DFT results

DFT (r2SCAN) run on CaInSn₂ (space group P4/mmm, #123) finished: bulk modulus = 47 GPa
DFT (r2SCAN) run on Ag₃RhF₈ (space group C222, #21) finished: net moment = 0.00 μB/atom
DFT (r2SCAN) run on MnSbO₄ (space group I4₁md, #109) finished: density = 6.05 g/cm³, cohesive energy = 4.64 eV/atom, states at Fermi level = 0.122 per eV per atom
DFT (r2SCAN) run on KTb₂CuS₄ (space group Cmcm, #63), (001) surface, top layer KCuS, then S, from the bulk band edges (remark: 4f levels left out) finished: surface electron affinity = 3.24 eV
DFT (r2SCAN) run on MgZn2-type DyTc₂ finished: electrons per atom (filled shells, Dy 5d) = 2.2, band centre from the Fermi level (filled shells, Dy 5d) = -2.12 eV, electrons per atom (filled shells, Tc 4d) = 6.1, band centre from the Fermi level (filled shells, Tc 4d) = -2.40 eV
DFT (r2SCAN) run on Mg2PdAu (space group P4/mmm) finished: resistivity times mean free path along worst axis = 9.77 ×10⁻¹⁶ Ω m²
r²SCAN+rVV10 run on Cu₂SnTe₃(101)/CaMg₂Bi₂(0001) (remark: this method failed a lab check: work of separation) finished: work of separation = 0.686 J/m²
r²SCAN+U run on V₂SiO₄ (space group Fd-3m, #227), (100) surface finished: surface energy = 1.77 J/m2